Computed values

DFT (r2SCAN) run on NaLi₃GeO₄ in #88 finished: single-crystal elastic constant C16 = -6.0 GPa
DFT (r2SCAN) run on CaYIn₄O₈ in #160 finished: single-crystal elastic constant C11 = 192 GPa, single-crystal elastic constant C12 = 106 GPa, single-crystal elastic constant C13 = 97.7 GPa, single-crystal elastic constant C33 = 203 GPa, single-crystal elastic constant C44 = 35.5 GPa, single-crystal elastic constant C14 = 7.9 GPa
r2SCAN+rVV10 run on CuSe₂Cl in #14 finished: single-crystal elastic constant C11 = 65.5 GPa, single-crystal elastic constant C12 = 20.8 GPa, single-crystal elastic constant C13 = 14.5 GPa, single-crystal elastic constant C22 = 33.5 GPa, single-crystal elastic constant C23 = 13.6 GPa, single-crystal elastic constant C33 = 26.8 GPa
DFT (r2SCAN) run on Au₃Ge₄ in #12 finished: single-crystal elastic constant C46 = 3.7 GPa
DFT (r2SCAN) run on BiCdS₂Br in #12 finished: single-crystal elastic constant C46 = 5.8 GPa
DFT (r2SCAN) run on VWMoMn in F-43m finished: single-crystal elastic constant C11 = 353 GPa, single-crystal elastic constant C12 = 83.0 GPa, single-crystal elastic constant C44 = 97.9 GPa
DFT (r2SCAN) run on costibite (CoSbS) finished: single-crystal elastic constant C11 = 206 GPa, single-crystal elastic constant C12 = 82.3 GPa, single-crystal elastic constant C13 = 47.8 GPa, single-crystal elastic constant C22 = 218 GPa, single-crystal elastic constant C23 = 56.8 GPa, single-crystal elastic constant C33 = 273 GPa
r2SCAN+rVV10 run on BaErCuSe₃ in #63 finished: single-crystal elastic constant C11 = 115 GPa, single-crystal elastic constant C12 = 38.2 GPa, single-crystal elastic constant C13 = 22.4 GPa, single-crystal elastic constant C22 = 79.7 GPa, single-crystal elastic constant C23 = 33.3 GPa, single-crystal elastic constant C33 = 117 GPa
DFT (r2SCAN) run on CrFe₄Rh₅ in #123 finished: single-crystal elastic constant C11 = 295 GPa, single-crystal elastic constant C12 = 160 GPa, single-crystal elastic constant C13 = 163 GPa, single-crystal elastic constant C33 = 306 GPa, single-crystal elastic constant C44 = 122 GPa, single-crystal elastic constant C66 = 114 GPa
DFT (r2SCAN) run on CrMnFeAl in #160 finished: single-crystal elastic constant C11 = 244 GPa, single-crystal elastic constant C12 = 57.3 GPa, single-crystal elastic constant C13 = 9.1 GPa, single-crystal elastic constant C33 = 294 GPa, single-crystal elastic constant C44 = 44.0 GPa, single-crystal elastic constant C14 = 43.8 GPa
DFT (r2SCAN) run on LuTaO₄ in #88 (remark: elastically unstable) finished: single-crystal elastic constant C11 = 290 GPa, single-crystal elastic constant C12 = 142 GPa, single-crystal elastic constant C13 = 74.1 GPa, single-crystal elastic constant C33 = 242 GPa, single-crystal elastic constant C44 = 32.8 GPa, single-crystal elastic constant C66 = -30.8 GPa
r2SCAN+U run on Cs2NaUCl6 in Fm-3m finished: single-crystal elastic constant C11 = 41.6 GPa, single-crystal elastic constant C12 = 9.5 GPa, single-crystal elastic constant C44 = 8.4 GPa
r2SCAN+rVV10 run on AgCuGe₂Te₄ in #42 finished: single-crystal elastic constant C44 = 23.3 GPa, single-crystal elastic constant C55 = 23.3 GPa, single-crystal elastic constant C66 = 14.1 GPa
DFT (r2SCAN) run on Y₂Ni₂Zn in #71 finished: single-crystal elastic constant C11 = 149 GPa, single-crystal elastic constant C12 = 73.2 GPa, single-crystal elastic constant C13 = 74.0 GPa, single-crystal elastic constant C22 = 136 GPa, single-crystal elastic constant C23 = 60.4 GPa, single-crystal elastic constant C33 = 143 GPa
DFT (r2SCAN) run on Cr₃Si₄ in #139 finished: single-crystal elastic constant C11 = 343 GPa, single-crystal elastic constant C12 = 163 GPa, single-crystal elastic constant C13 = 132 GPa, single-crystal elastic constant C33 = 472 GPa, single-crystal elastic constant C44 = 219 GPa, single-crystal elastic constant C66 = 204 GPa
DFT (r2SCAN) run on Li₃SbO₃ in #217 finished: single-crystal elastic constant C11 = 117 GPa, single-crystal elastic constant C12 = 29.7 GPa, single-crystal elastic constant C44 = 55.9 GPa